compound; symmetry; method; result
tetragonal Ag2 Al8 Rh1 Ti1; P422, #89; PET-OMat-S (machine-learned potential); conventional cell volume (Z = 1) 209.8 Å³
orthorhombic Hf1 Si4 Ta1; F222, #22; RPBE; "unit-cell volume 373.7 Å³; number of formula units Z 4"
Ca2AtCl3; C2/m; r2SCAN+rVV10; "unit-cell volume 779.8 Å³; number of formula units Z 4; volume per atom 32.49 Å³"
GaN; R3m; CAM-B3LYP; unit cell volume (hexagonal axes, Z = 15) 340.2 Å³